## AsTeSe2 (P1), (01-1) surface
band alignment in G0W0 (on r2SCAN's bands) results
remark: from the mean of two faces 0.7 eV apart
surface G₀W₀ ionisation potential (IP): 5.72 eV
G0W0 electron affinity of the most stable surface: 4.89 eV

## monoclinic SnGeO₂F₄(010) (P2₁/c)
band alignment in G0W0 (on r2SCAN's bands) results
surface G₀W₀ ionisation potential (IP): 11.85 eV
G0W0 electron affinity of the most stable surface: 6.77 eV

## tetragonal HgK₂O₂(110) (I4/mmm)
band alignment in G0W0 (on r2SCAN's bands) results
surface G₀W₀ ionisation potential (IP): 5.68 eV
G0W0 electron affinity of the most stable surface: 1.42 eV

## orthorhombic Pr₃NSe₃(100) (Pnma)
band alignment in G0W0 (on r2SCAN's bands) results
remark: 4f levels left out
surface G₀W₀ ionisation potential (IP): 5.67 eV
surface electron affinity from one-shot GW: 3.57 eV
energy barrier for hole injection from silicon at the most stable face in one-shot GW: -0.26 eV
G0W0 min(CBO, VBO) vs. Si: -0.26 eV
CBO vs Si (G0W0, most stable face): 1.05 eV